Calculated properties

Q: What does r2SCAN give for ordered Mg0.5Zn0.5Se0.5Te0.5 [R3m, No. 160]?
A: The unit-cell edge length a is 4.279 Å, the cell length c is 20.91 Å, the ρ is 4.451 g/cm3 and the nearest-neighbor distance averaged over all atoms is 2.539 Å.

Q: What does r²SCAN+rVV10 give for Hg2Br3F [C2/m, No. 12]?
A: The formation energy relative to the convex hull is 31 meV per atom, the E_coh is 1.93 eV atom⁻¹, the ρ is 6.18 g/cm3 and the formation enthalpy with spin-orbit coupling is -0.782 eV atom⁻¹.

Q: What does r²SCAN+SOC give for Fe4VZr [F-43m, No. 216]?
A: The m_L(Zr) with spins along the a direction is -0.016 Bohr magnetons, the m_L(V) with spins along the a direction is -0.058 Bohr magnetons and the m_L(Fe) with spins along the a direction is 0.046 Bohr magnetons.

Q: What does PBEsol+DMFT give for In5CoLa [P4/mmm, No. 123]?
A: The max. long-lived d moment (PM state) is 0.158 Bohr magnetons, the largest unscreened (instantaneous) d-shell local moment is 1.414 Bohr magnetons and the quasiparticle mass enhancement 1/Z is 1.203.

Task: estimate the PBEsol result for ordered Cs0.5Rb0.5In0.5Ga0.5O2 [I-4, No. 82] (at 3 GPa) (remark: without LO-TO splitting).
Answer: highest optical phonon frequency at Γ 724 cm-1

Task: estimate the r2SCAN result for La12ZrCo7 [R-3].
Answer: n(La 5d) per atom summed over filled states 2.3, mean energy of the filled lanthanum 5d states measured from the Fermi level -1.57 eV, n(La 4f) per atom summed over filled states 0.2, mean energy of the filled lanthanum 4f states measured from the Fermi level -1.33 eV, n(Zr 4d) per atom summed over filled states 3.1 and mean energy of the filled zirconium 4d states measured from the Fermi level -2.31 eV

Q: What does r²SCAN+SOC give for AgInSe2O8 [C2/m, No. 12] (remark: The undoped crystal's own electrons and holes change the coefficient by 10 μV/K or more up to 10¹⁸ per cm³ at 900 K, and the second set's often at heavier doping and lower temperature too. Those values hang on the gap, and on giving electrons and holes the same relaxation time. r2SCAN usually makes a gap too narrow. HSE06 gives these bands a gap of 2.76 eV; The holes are so heavy that they may hop rather than move in bands, which the calculation assumes)?
A: The Seebeck coefficient S of the undoped material in its most conductive direction at 900 K is -728 μV K⁻¹, the undoped Seebeck coefficient along the second-best conducting direction at 900 K is -768 μV K⁻¹ and the Seebeck coeff. (intrinsic, 3rd most conductive direction, 900 K) is -787 μV K⁻¹.

Task: estimate the r²SCAN+DMFT at 600 K with a fixed double counting, paramagnetic, with an assumed rate for phonons result for Heusler MnCo2Sb [Fm-3m, No. 225].
Answer: DMFT-calculated specific electrical resistance at 600 K 141.3 micro-ohm cm and Seebeck coefficient S of the paramagnetic phase at T = 600 K from DMFT -34 μV K⁻¹